Cs2HgCrS4 (I-4)
functional: GGA-PBE
density: 4.25 g/cm³
energy above competing phases: 70 meV/atom
cohesive energy: 2.99 eV/atom

potassium silver trifluoride (Pnma)
functional: r²SCAN
density: 4.21 g/cm³
energy above competing phases: -32 meV/atom